Computed values

| Formula | Space group | Case | experiment | Method | Result |
|---|---|---|---|---|---|
| TiSn9O20 (titanium tin oxide) | No. 12 | point defect O_i, in the growth environment that most promotes this defect | - | r2SCAN with HSE06 band edges | formation energy for EF in the middle of the band gap 3.32 eV |
| Sc3Pt4Si4 (scandium platinum silicide) | No. 71 | - | - | r²SCAN | total DOS at the Fermi energy calculated with SOC 0.32 per eV per atom; cohesive energy including spin-orbit coupling 5.79 eV atom⁻¹ |
| AlVO3 (aluminum vanadium oxide) | No. 62 | - | - | r2SCAN+U | cell volume per atom 8.9 Å³ per atom |
| rock-salt HfC | - | - | formation enthalpy -230.3 kJ/mol, or -1.193 eV/atom (B1, 298 K) | HSE06, corrected for spin-orbit coupling | heat of formation -1.03 eV atom⁻¹ |
| intermetallic LaCuAl3 | No. 107 | - | - | r²SCAN | lightness (L*) 81; CIELAB a* (+ red, − green) 0.00; b* (CIELAB color) 1; metric chroma C*ab 1 |
| YScSe3 | C2 | - | - | r2SCAN+rVV10 | elastic shear modulus 34.1 GPa; modulus of elasticity 83.5 GPa; Poisson's ratio σ 0.23; crystallographic density Dx 4.76 g/cm^3; B 50.7 GPa; elastic anisotropy index Aᵁ 0.12 |
| BeO (beryllium oxide) | No. 186 | temperature: 300, grain: 20 | BeO (wurtzite, P63mc): thermal conductivity 250 W/(m K) (ceramic) | Boltzmann equation in r2SCAN | κl,avg (300 K, phonon BTE, r2SCAN) 312.80 W m-1 K-1; minimum principal component of κph(300 K) from the BTE at the r²SCAN level 257.55 W m-1 K-1; κL anisotropy (max/min) at 300 K from the r²SCAN phonon BTE 1.32; r2SCAN BTE mode-averaged phonon linewidth normalized by frequency at 300 K 0.18 %; proportion of κL due to wave-like phonon tunnelling at 300 K (Boltzmann equation, r2SCAN) 0.18 %; direction-averaged κL (r2SCAN, 300 K, 20 nm grains) 51.1 W m-1 K-1 |
| Nb2Re2S7Te | No. 6 | - | - | LDA | cell volume per atom 18.2 Å³ per atom |
| Bi2GeO5 | No. 36 | point defect Va_Ge, in the growth environment that most promotes this defect | - | r2SCAN with HSE06 band edges | formation energy for EF in the middle of the band gap 3.49 eV |
| BaCaReN3 (barium calcium rhenium nitride) | No. 194 | - | - | r²SCAN | Vzz(Ba) 3.54 ×10²¹ V/m²; EFG asymmetry parameter η at the Ba site 0.00; magnitude of e²qQ/h at the Ba site 20.2 MHz; highest Ba NQR frequency 10.1 MHz; Vzz(Ca) -3.92 ×10²¹ V/m²; EFG asymmetry parameter η at the Ca site 0.00 |
| intermetallic ScPd2Sn(10-10) | No. 194 | 7.7 Å slab | - | r²SCAN | electronic density of states near the Fermi level (within about 0.2 eV) 0.692 states/eV per atom |
| SrV4O9 (strontium vanadium oxide) | No. 85 | absolute temperature 300 K | - | r2SCAN+U | κL 7.1 W m-1 K-1; lattice thermal conductivity κl in the absence of isotopic disorder 7.1 W m-1 K-1; lattice thermal conductivity at a grain size of 100 nm 4.4 W m-1 K-1; thermal diffusivity α (lattice only) 3.1 mm²/s; ρc_v 2.29 MJ/(m³ K); specific-heat-weighted anharmonic phonon linewidth in percent of frequency 1.3 |